Crystal, Space group, Theory, Result
C10H8CdCl2N2, C2/c, r²SCAN+rVV10, second-order elastic constant C44 2.5 GPa; second-order elastic constant C55 13.7 GPa; second-order elastic constant C66 1.7 GPa; second-order elastic constant C15 7.2 GPa; second-order elastic constant C25 1.1 GPa; second-order elastic constant C35 3.3 GPa
Ti6Sb2S, P-62m, DFT (r2SCAN), R at λ = 450 nm 49 %; R at λ = 550 nm 52 %; R at λ = 633 nm 61 %; R at λ = 650 nm 62 %